Simulation summary

| Formula | Space group | Functional | Remark | Total magnetic moment [μB/formula unit] |
|---|---|---|---|---|
| BaRuH8 | Cmcm | DFT (r2SCAN) | - | 0.00 |
| ZrIrSn | P-62c | DFT (r2SCAN) | - | 0.00 |
| double perovskite Ca2FeOsO6 | P21/c | PBE+U | - | 2.0 |
| HfTi3Br10I2 | Cm | rVV10 | another spin order may be lower | 1.58 |
| BeAl2SiN4 | Pc | hybrid DFT (HSE06) | - | 0.00 |
| Sr2CoReO6 | I4/m | DFT-PBE | not the ground state | 2.0 |
| Li4FeNiSi6 | P-3m1 | DFT (r2SCAN) | - | 0.00 |
| Pt4Ni4Ge3V5 | Pm | DFT-PBEsol | another spin order may be lower | 1.16 |
| PbInPuBr6 | P-31c | r²SCAN+U | - | 5.00 |
| HfMn3RuRh3 | R-3m | DFT (r2SCAN) | - | 12.61 |
| Ca2ZnCoSi4O12 | C2 | DFT-PBEsol | another spin order may be lower | 3.0 |
| bromine monofluoride | P212121 | r²SCAN+rVV10 | - | 0.00 |
| In3AsO7 | C2221 | DFT (r2SCAN) | - | 0.00 |
| Ba2ZnSbO6 | R-3m | DFT (r2SCAN) | - | 0.00 |
| Na7InS3 | I4/mmm | DFT (r2SCAN) | - | 0.00 |
| Ca2Co2AgAuGe4 | C222 | DFT (LDA) | not the ground state | 1.78 |